Q: What does r2SCAN+rVV10 shifted to the HSE06 gap give for triclinic C<sub>8</sub>H<sub>9</sub>CuN<sub>5</sub>O<sub>3</sub>S (P-1)?
A: The calculated excess of the optical onset over the energy gap is 0.32 eV, the photon energy hν at the 10 per micron onset of direct absorption is 3.40 eV, the optical absorption coefficient for vertical transitions at a wavelength of 589 nm is 0.00 per μm and the η<sub>max</sub> of an ideal 0.5 μm thick solar cell (direct transitions only) is 10.3 %.

Q: What does r2SCAN give for the (211) surface of NdPd2O4 (I41/a) (ending in Pd over O)?
A: The E<sub>vac</sub> − E<sub>F</sub> is 4.55 eV.

Task: estimate the r2SCAN result for orthorhombic Sc<sub>5</sub>Pd<sub>2</sub> (Ibam).
Answer: imaginary part of the interband dielectric function at 3 eV 8.7 and imaginary part of the interband dielectric function at 5 eV 8.6

Q: What does r2SCAN+rVV10 give for monoclinic C<sub>4</sub>H<sub>12</sub>Br<sub>4</sub>PtS<sub>2</sub> (P2<sub>1</sub>/c)?
A: The S-site V<sub>zz</sub> is -17.1 ×10²¹ V/m², the sulfur electric field gradient (EFG) asymmetry parameter is 0.36, the S NQCC (absolute value) is 28.7 MHz and the max. NQR freq. (S) is 14.7 MHz.

Q: What does r2SCAN+rVV10 give for orthorhombic Fr<sub>2</sub>CaTe<sub>2</sub> (Ibam)?
A: The avg. Bader vol. (Fr) is 49.7 Å³, the avg. Bader vol. (Ca) is 16.0 Å³ and the avg. Bader vol. (Te) is 65.4 Å³.

Task: estimate the GW (G0W0 from r2SCAN) result for monoclinic AlRuO<sub>4</sub> (P2<sub>1</sub>/c).
Answer: quasiparticle residue at the top of the valence band 0.67 and quasiparticle weight at the conduction band minimum 0.68

Task: estimate the r2SCAN result for orthorhombic DyLuNi<sub>2</sub>Ga<sub>4</sub> (Amm2) (remark: not the ground state).
Answer: formation energy -0.66 eV per atom

Experimentally, unstrained ZnS (2H, P63mc) has a band gap of 3.91 eV (2 K, gap at Gamma).
Q: What does M05-2X give for wurtzite zinc sulfide (P6<sub>3</sub>mc) (uniaxially strained by -4.5% along [1-100], zero transverse strain)?
A: The calculated band gap E<sub>g</sub> is 5.88 eV.